{"formula": "titanium tantalum carbide (Ti5TaC5)", "sg": "C2/m", "case": "N in an interstitial position", "xc": "r2SCAN", "binding energy of one added N atom [eV]": 4.12, "volume that one added N atom takes up [Å³]": -0.7, "change of the cell's net moment with one N atom added [μB]": 0.00}